DFT results

DFT-HSE06 predicts that Sc2PbZrO6 (space group R3) has a unit-cell volume (hexagonal axes) of 390.7 Å³, a number of atoms in the cell of 30 and a volume per atom of 13.02 Å³.
DFT (LDA) gives β-mercury(II) sulfide a conventional cell volume of 197.5 Å³ and a number of atoms in the cell of 8.